anti-Ruddlesden–Popper Ba4As2O [I4/mmm]; r2SCAN+rVV10; cell volume (14 atoms) 454.4 Å³
Li7BiTe2 [No. 139]; r2SCAN+rVV10; conventional cell volume (Z = 2) 422.0 Å³; volume per atom 21.10 Å³
Gd3CuO6 [No. 38]; r2SCAN+U; unit cell volume 288.6 Å³; number of atoms in the cell 20
Lu6In2O [Fm-3m]; PBEsol; conventional cell volume (36 atoms) 805.0 Å³
BaZnBiSb [I4/mmm]; PBEsol; unit cell volume 477.3 Å³; number of formula units Z 4; volume per atom 29.83 Å³
Ga3AlN4 [No. 6]; r²SCAN; unit cell volume 89.04 Å³; number of formula units Z 1
Ba4Bi2O9 [No. 2]; r²SCAN; conventional cell volume (Z = 2) 525.9 Å³; volume per atom 17.53 Å³
Y2IrNi [No. 225]; PBEsol; cell volume V 304.3 Å³; number of atoms in the cell 16